compound & space group & system & theory & remark & result & experimental value \\
\hline
amorphous In$_{14}$Sn$_{8}$Se$_{78}$ & - & - & r²SCAN+rVV10 & a learned potential made the glass & lattice vibrational entropy at 300 K 5.20 k_B per atom; vibrational zero-point energy 23.8 meV per atom & - \\
La$_{4}$O$_{4}$S$_{3}$ & Amm2 & - & r2SCAN & - & heat capacity at constant volume (50 K) 55 J/(mol K); heat capacity at constant volume (100 K) 132 J/(mol K); heat capacity at constant volume (200 K) 211 J/(mol K); heat capacity at constant volume (298 K) 241 J/(mol K); heat capacity at constant volume (600 K) 265 J/(mol K); heat capacity at constant volume (1000 K) 271 J/(mol K) & - \\
Au$_{3}$Pd$_{2}$La$_{2}$ & C2/m & +1.5% equibiaxial strain in (010) & PBEsol+DMFT & - & electronic specific heat coefficient 6.489 mJ/(mol K²) & - \\
ordered Ba$_{0.5}$Sr$_{0.5}$RuGe & P4mm & - & r2SCAN & - & hull distance 10 meV per atom; cohesive energy of the solid 4.54 eV per atom; Fermi-level density of states 0.38 per eV per atom; Sommerfeld parameter γ from the bare DOS at E$_{F}$ 2.64 mJ/(mol K²); D$_{calc}$ 6.32 g/cc & - \\
Zr$_{4}$PaS$_{8}$ & R$\bar{3}$m & - & r2SCAN & - & hull distance 0.0 meV per atom; cohesive energy of the solid 5.95 eV per atom; Fermi-level density of states 0.39 per eV per atom; Sommerfeld parameter γ from the bare DOS at E$_{F}$ 12.0 mJ/(mol K²); D$_{calc}$ 4.89 g/cc; SOC-corrected formation energy -1.897 eV per atom & - \\
Ga$_{2}$Ag$_{13}$ & P$\bar{1}$ & - & r2SCAN & - & hull distance 11 meV per atom; cohesive energy of the solid 2.86 eV per atom; Fermi-level density of states 0.26 per eV per atom; Sommerfeld parameter γ from the bare DOS at E$_{F}$ 9.3 mJ/(mol K²); D$_{calc}$ 9.99 g/cc & - \\
ZnAgAmP$_{2}$ & P3m1 & - & r2SCAN & - & hull distance 28 meV per atom; cohesive energy of the solid 3.35 eV per atom; Fermi-level density of states 0.48 per eV per atom; Sommerfeld parameter γ from the bare DOS at E$_{F}$ 5.65 mJ/(mol K²); D$_{calc}$ 8.05 g/cc; SOC-corrected formation energy -0.687 eV per atom & - \\
γ-AlTi & - & - & PET-OMAD-S (machine-learned potential) & - & minimum optical phonon frequency ω$_{min}$ at the Γ point (imaginary modes negative) 267.6 cm-1; average linear CTE at 300 K 10.23 10⁻⁶/K; Grüneisen γ(300 K) 1.395; heat capacity at constant pressure (300 K) 45.18 J/(mol K); standard entropy at 298.15 K 48.22 J/(mol K) & AlTi (δ): standard entropy = 52.3 J/(mol K) (298 K); AlTi (L1_0, P4/mmm): linear thermal expansion coefficient = 11 10⁻⁶/K \\